{"compound": "Nd₃Ni₁₃B₂", "space_group": "P6/mmm, No. 191", "method": "BLYP", "unit cell volume [Å³]": 252.7, "number of atoms in the cell": 18, "volume per atom [Å³]": 14.04}
{"compound": "zinc monoselenide", "space_group": "P3, No. 143", "method": "r2SCAN+rVV10", "unit cell volume [Å³]": 1706, "number of formula units Z": 37}
{"compound": "Ti₂MnFe", "space_group": "P4/mmm, No. 123", "method": "PET-OMat-S (machine-learned potential)", "unit-cell volume (4 atoms) [Å³]": 52.29}
{"compound": "ordered ZnTe₀.₅Se₀.₅", "space_group": "P4̄m2, No. 115", "method": "PET-OMAD-S (machine-learned potential)", "conventional cell volume [Å³]": 100.5, "number of atoms in the cell": 4}
{"compound": "ordered InP₀.₂₅As₀.₇₅", "space_group": "R3m, No. 160", "method": "DFT (PBEsol)", "cell volume (hexagonal axes) [Å³]": 660.4, "number of atoms in the cell": 24}
{"compound": "La₂Ti₂SiO₉", "space_group": "C2/m, No. 12", "method": "r2SCAN meta-GGA", "unit cell volume [Å³]": 698.9, "number of formula units Z": 4}
{"compound": "MgCuP", "space_group": "P6̄2m, No. 189", "method": "r2SCAN+rVV10", "conventional cell volume [Å³]": 130.1, "number of formula units Z": 3}
{"compound": "In3VO7", "space_group": "Cmcm", "method": "r2SCAN+U", "unit cell volume [Å³]": 526.7, "number of atoms in the cell": 44, "volume per atom [Å³]": 11.97}
{"compound": "LiCd2GaSeS3", "space_group": "Cm", "method": "r2SCAN-L", "unit cell volume [Å³]": 376.6, "number of formula units Z": 2}
{"compound": "KRhF6", "space_group": "R-3m", "method": "SevenNet-l3i5 (machine-learned potential)", "unit cell volume (hexagonal axes, Z = 3) [Å³]": 378.0, "volume per atom [Å³]": 15.75}
{"compound": "NaIF6", "space_group": "R-3", "method": "r2SCAN-L", "cell volume (hexagonal axes, Z = 3) [Å³]": 366.2}
{"compound": "PbSiGe₂", "space_group": "Pmm2, No. 25", "method": "DFT (PBE)", "unit cell volume [Å³]": 110.1, "number of formula units Z": 1, "volume per atom [Å³]": 27.52}
{"compound": "TaW₃Mo₃Al", "space_group": "R3, No. 146", "method": "r2SCAN meta-GGA", "unit cell volume (hexagonal axes, Z = 3) [Å³]": 382.9}
{"compound": "LaBiO4", "space_group": "C2/c", "method": "r2SCAN meta-GGA", "conventional cell volume [Å³]": 356.9, "number of formula units Z": 4}
{"compound": "Gd₃Pb₇", "space_group": "Cmmm, No. 65", "method": "DFT (PBEsol)", "cell volume V (20 atoms) [Å³]": 556.6}
{"compound": "Ba₃Mg₂Sb₂Te₂", "space_group": "R3̄m, No. 166", "method": "HSE06 hybrid DFT", "unit cell volume (hexagonal axes, Z = 3) [Å³]": 1008}
{"compound": "wurtzite ZnTe", "space_group": "P63mc", "method": "DFT (PBEsol)", "unit-cell volume [Å³]": 111.8, "number of atoms in the cell": 4}
{"compound": "Na₃TaS₂Se₂", "space_group": "Fmm2, No. 42", "method": "r2SCAN meta-GGA", "unit cell volume [Å³]": 790.8, "number of formula units Z": 4, "volume per atom [Å³]": 24.71}
{"compound": "ordered In₀.₄Sc₀.₂Al₀.₄N", "space_group": "I4̄m2, No. 119", "method": "DFT (PBEsol)", "volume of the conventional unit cell (20 atoms) [Å³]": 261.8}
{"compound": "lithium fluorosulfate", "space_group": "P6₃, No. 173", "method": "r2SCAN meta-GGA", "unit-cell volume [Å³]": 218.9, "number of formula units Z": 2, "volume per atom [Å³]": 18.24}
{"compound": "BaSrCa₂O₂Se₂", "space_group": "P3m1, No. 156", "method": "r2SCAN+D3(BJ)", "conventional cell volume [Å³]": 207.1, "number of formula units Z": 1}
{"compound": "sodium tetrahydridogallate", "space_group": "Cmcm, No. 63", "method": "PET-MAD-S 1.6+D3(BJ) (machine-learned potential)", "unit-cell volume [Å³]": 304.5, "number of formula units Z": 4}
{"compound": "orthorhombic tridymite (silicon(IV) oxide)", "space_group": "C222₁, No. 20", "method": "DFT (PBE)", "volume of the conventional unit cell (24 atoms) [Å³]": 377.1}
{"compound": "hcp yttrium", "space_group": "P6₃/mmc, No. 194", "method": "DFT-LDA", "cell volume [Å³]": 59.76, "number of atoms in the cell": 2}